Simulation summary

[GGA-PBEsol] rhombohedral GaBAs2 in R3m: unit cell volume (hexagonal axes, 12 atoms) = 215.9 Å³
[GGA-PBEsol] Ga4As3Sb in P-4m2: unit cell volume (8 atoms) = 194.7 Å³, volume per atom = 24.34 Å³
[r²SCAN] orthorhombic Cd2Cr3IrS8 in Pmma: unit cell volume (Z = 2) = 541.0 Å³
[r²SCAN] monoclinic La4Ir2S in C2/m: unit cell volume (14 atoms) = 429.7 Å³
[AM05] tetragonal HfNbC2 in I41/amd: unit cell volume (Z = 4) = 185.2 Å³
[GGA-PBEsol] tetragonal SiGe in I-4m2: unit cell volume (4 atoms) = 66.56 Å³
[PET-OMat-S (machine-learned potential)] Ru5CuAl6 in Cmmm: unit cell volume (Z = 2) = 324.3 Å³
[DFT-LDA] tetragonal KLiAl2Si2 in P4mm: unit cell volume (6 atoms) = 130.0 Å³
[WC] monoclinic Mg3Tl4Al2 in C2/m: unit cell volume = 418.2 Å³, number of formula units Z = 2, volume per atom = 23.24 Å³
[r²SCAN] monoclinic Ti4CoNiP2 in Pm: unit cell volume (8 atoms) = 110.6 Å³, volume per atom = 13.83 Å³
[r²SCAN] orthorhombic HoCoGe2 in Cmcm: unit cell volume = 276.2 Å³, number of formula units Z = 4
[GGA-PBE] triclinic RbLa2F7 in P-1: unit cell volume (10 atoms) = 207.9 Å³, volume per atom = 20.79 Å³